Within r²SCAN, SrGa2(P2O7)2 (112) [P-1] (half a plane of O termination above O, from the bulk band edges) is found to have a surface EA of 2.73 eV.

Within r2SCAN+rVV10, SrGaAlTe4 (100) [P4/nbm] (2 Te termination above SrGaAl, from the bulk band edges) is found to have a surface EA of 4.48 eV.

The (010) surface of Bi2W2O9 [Pbcn] (ending in 2 O over 4 O, from the bulk band edges) was studied in HSE06, where its surface EA equals 4.48 eV.

Sr2H3I (10-10) [P-3m1] (half a plane of HI termination above SrH, from the bulk band edges) was studied in r²SCAN, where its surface EA equals 1.94 eV.

The (110) surface of RbAlS2 [Ama2] (10.5 Å film) was studied in r²SCAN, where its surface EA equals 2.53 eV.

The (10-11) surface of Sr6CaZr(BO3)6 [R-3] (ending in O over B, from the bulk band edges) was studied in r²SCAN, where its surface EA equals 1.96 eV.

Sr2CrMoO6 (111) [C2/m] (2 O termination above O, from the bulk band edges) was studied in r2SCAN+U, where its surface EA equals 3.75 eV.

Nb2RuPtSn2 (101) [I-42d] (Pt termination above NbSn and Ru, from the bulk band edges) was studied in HSE06, where its surface EA equals 3.79 eV.

Within r2SCAN+rVV10, C12H10Eu2O16 (010) [P-1] (O termination above O and EuH, from the bulk band edges) is found to have a surface EA of 6.59 eV.

A (11-1)-oriented surface of petedunnite (CaZnSi2O6) [C2/c] (CaO termination above SiO, from the bulk band edges) was studied in r²SCAN, where its surface EA equals 1.28 eV.

RuIn3 (100) [P4_2/mnm] (2 In termination above RuIn2, from the bulk band edges) was studied in HSE06, where its surface EA equals 3.94 eV.

Within HSE06, Ba2ZnF6 (110) [Cmce] (F termination above Ba, from the bulk band edges) is found to have a surface EA of 0.36 eV.

tetragonal zirconium oxide sulfide (001) [P4/nmm] (S termination above Zr, from the bulk band edges) was studied in HSE06, where its surface EA equals 5.53 eV.

BaI2O6 (110) [C2/c] (t_film = 12.3 Å) was studied in PBEsol, where its surface EA equals 2.81 eV.

A two-dimensional (2D) nanosheet of ordered SnSSe0.5Te0.5 [Pm] (1-layer) was studied in HSE06+D3(BJ) (remark: doubtful), where its surface EA equals 5.54 eV.

Within r²SCAN, the (10-1) surface of Al8O5(BO4)(BO3)3 [C2/m] (ending in 4 O over Al, half a plane of Al2O2B4 and O, from the bulk band edges) is found to have a surface EA of 3.90 eV.